Computed values

r2SCAN+rVV10 predicts that the lead(111)/iridium monosilicide (010) (MnP type) interface has a work of separation of 1.80 J/m², a work of adhesion (at most twice the metal's surface energy) of 0.93 J/m², a contact angle of 0 degrees and a spacing of 2.30 Å.

PBEsol predicts that Ga5Al3N6As2 in P3m1 has a lowest optical phonon at the zone centre (negative if imaginary) of 31.33 cm⁻¹.

r2SCAN+rVV10 shifted to the HSE06 gap predicts that Sr3SbAs2 in P-62m, #189 has a refractive index at long wavelengths of 2.93, an electronic permittivity of 8.57, a refractive index at 589 nm of 3.04, a birefringence at long wavelengths of 1.051, a birefringence at 589 nm of 1.095 and an onset of direct absorption at 1 per μm of 1.78 eV.

r2SCAN predicts that Mg2Al3MoS8 in R-3m, #166 has a volume of 19.3 Å³ per atom.

r2SCAN gives Y2VRu3 in P63/mmc, #194 a superconducting gap of 0.99 meV, a gap spread of 100 %, a London penetration depth of 100 nm, a coherence length of 33 nm, a Sommerfeld coefficient with phonon enhancement of 15 mJ/(K² mol of formula units) and a states of both spins at Fermi level of 0.58 per eV per atom.

r2SCAN+U predicts that Ni(VO)2(PO4)2 in P21/c, #14 has a mean on site force constant (Ni) of 205 N/m, a mean on site force constant (V) of 494 N/m, a mean on site force constant (P) of 981 N/m and a mean on site force constant (O) of 339 N/m.

G0W0@HSE06 predicts that ScMoO2 in C2/c, #15 has a splitting of the conduction edge between the spins by G0W0 from HSE06 of 0.00 eV and a splitting of the valence edge between the spins by G0W0 from HSE06 of 0.00 eV.

r2SCAN gives TiNbVAl in F-43m, #216 a mean Bader basin volume (Ti) of 11.9 Å³, a mean Bader basin volume (Nb) of 20.8 Å³, a mean Bader basin volume (V) of 14.6 Å³ and a mean Bader basin volume (Al) of 17.6 Å³.

HSE06 gives a F interstitial defect adjacent to a substitutional In impurity at the Ga site in GaN (remark: In_Ga–F_i(+1) is lower with its parts further apart; In_Ga–F_i can rearrange into a lower defect; the host may rearrange around In_Ga–F_i(+1)) a net spin moment (charge +1) of 0 μB.

r2SCAN predicts that Zr2S3 in P21/m, #11 (spin-paired calculation) has a volume of 20.6 Å³ per atom.

r2SCAN gives CuGa2Al6 in Immm, #71 a states at the Fermi level per eV per atom of its element (Cu 3d) of 0.071, a states at the Fermi level per eV per atom of its element (Ga 4s) of 0.050, a states at the Fermi level per eV per atom of its element (Ga 4p) of 0.14 and a states at the Fermi level per eV per atom of its element (Al 3p) of 0.17.

r2SCAN gives Ni3PdGe4 in Pm, #6 (remark: metallic, and in good metals electrons carry most of the heat) a bulk over shear modulus of 2.26, a longitudinal sound speed of 5.23 km/s, a transverse sound speed of 2.76 km/s, a mean sound speed of 3.08 km/s, a Debye temperature of 381 K and a minimum lattice thermal conductivity of 1.0 W/(m K).